Simulation summary

## Nb4SbSe8 (F-43m), (001) surface, 10.6 Å film
r²SCAN results
surface formation energy: 0.3 J m⁻²

## YScAgGa (F-43m)
r²SCAN results
dNN(Sc–Ag): 3.03 Å
dNN(Y–Ag): 3.03 Å
dNN(Y–Ga): 3.03 Å

## Cu2CdGeTe2Se2 (C2)
r²SCAN + spin-orbit coupling results
remark: The undoped crystal's own electrons and holes change the coefficient by 10 μV/K or more up to 10¹⁸ per cm³ at 300 K, up to 10¹⁹ at 600 K and up to 10²⁰ at 900 K, and the second set's often at heavier doping and lower temperature too. Those values, of which some even have their sign reversed, hang on the gap, and on giving electrons and holes the same relaxation time. r2SCAN usually makes a gap too narrow. HSE06 gives these bands a gap of 0.69 eV
thermopower S at room temperature (undoped, direction of third-highest electrical conductivity): -216 μV/K
thermopower S at 600 K (undoped, direction of third-highest electrical conductivity): -150 μV/K
thermopower S at 900 K (undoped, direction of third-highest electrical conductivity): -46 μV/K

## MnSeS (P-3m1), 4 + 4 superlattice
rev-vdW-DF2 results
density of states N(E) averaged over approximately EF ± 0.4 eV: 0.523 states/eV per atom
spin polarization ratio near the Fermi energy: -30.97 %
highest spin magnetic moment among all atomic sites: 2.770 μ_B

## CsCl-type TmTl, (111) surface, terminated by half a layer of Tl, with Tm beneath
r²SCAN results
direction-averaged surface stress (tensile positive): 1.4 N/m

## Y4ZnSe3 (Pm-3m), zinc-site mercury, 1 out of 4
r²SCAN results
remark: doubtful
substitutional energy: -0.5 eV

## PbPaF6 (Fm-3m)
r²SCAN results
energy above hull (E_hull): 72 meV/atom
cohesive energy Ec: 5.29 eV/atom
crystal density: 4.54 g/cm³
formation energy per atom including spin-orbit coupling: -3.434 eV/atom

## OsPt4 (I4/m)
mBEEF results
V/N: 14 Å^3/atom

## beta-Ga2O3 (C2/m), C on O's site next to F on O's site
HSE06 results
remark: the host may rearrange around C_O–F_O(+3)
(+/3+) transition level above the valence band: 2.06 eV
(+/3+) transition level below the conduction band: 2.12 eV

## LaRhPdGa2 (P4/nmm)
r²SCAN results
bulk modulus K: 116 GPa

## nickel disilicide (Fm-3m)
HSEsol results
density of states N(E) averaged over approximately EF ± 0.4 eV: 0.245 states/eV per atom

## Ba2CuOsO6 (I4/m), -1.5% biaxial strain in the (001) plane
PBEsol results
lattice parameter along the a axis: 5.501 Å
cell length c: 8.750 Å
crystal density: 7.830 g/cm³
average nearest-neighbor distance ⟨dNN⟩: 2.092 Å
shortest bond length from O to its first coordination sphere: 1.907 Å
distance from O to its farthest first-shell neighbor: 2.016 Å

## CuSnF6 (P-1), -3% uniaxial strain along [010]
HSE06 results
lowest ω_opt(Γ) (< 0 if imaginary): 89.20 1/cm

## Ni4AuAl5 (P4/mmm)
r²SCAN results
perceptual lightness L*: 76
a* value: 1
b* coordinate in CIELAB colour space: -3
C*ab: 3

## Pt2InGa (Pmmn)
r²SCAN results
Fermi-level density of states: 0.27 per eV per atom

## AgCuAl2O4 (P-6m2)
r²SCAN results
mean Ag on-site force constant: 163 N/m
mean Cu on-site force constant: 172 N/m
mean Al on-site force constant: 319 N/m
mean O on-site force constant: 275 N/m

## YZn2Al2 (I4/mmm)
LDA results
remark: without LO-TO splitting
highest phonon wavenumber at q = 0 (without LO–TO splitting): 310 1/cm

## Cu2MnGeS4 (I-42m), copper-site cadmium, 1 out of 8
MACE-MPA-0+D3(BJ) (machine-learned potential) results
substitutional energy: 0.0 eV

## wesselsite (strontium copper tetrasilicate)
r²SCAN results
valence-band effective DOS at room temperature: 1e+21 cm^-3
spacing between the uppermost valence band and the next one of like spin: 0.00 eV
absolute energy difference between the majority- and minority-spin VBMs: 0.67 eV

## Rb3LiCu2Cl8 (C2/m)
r²SCAN+rVV10 results
spacing between the uppermost valence band and the next one of like spin: 0.02 eV

## Cs2SrMgBi2 (P-4m2), neutral native bismuth interstitial, 24 atoms per supercell
WC results
net μ_spin per cell: 1 μ_B
highest spin magnetic moment among all atomic sites: 0.268 μ_B

## HfFe4Al8 (I4/mmm)
r²SCAN results
magnetic moment per atom: 0.5 μB/atom

## Ni3Ge4 (C2/m)
r²SCAN results
crystal density: 7.88 g/cm³
formation energy ΔEcp relative to the most competing phases: 37 meV/atom
cohesive energy Ec: 4.40 eV/atom
N(EF): 0.41 per eV per atom

## CuCrTiSe4 (Imma)
r²SCAN results
dNN(Cu–Se): 2.37 Å
dNN(Cr–Se): 2.55 Å
dNN(Ti–Se): 2.56 Å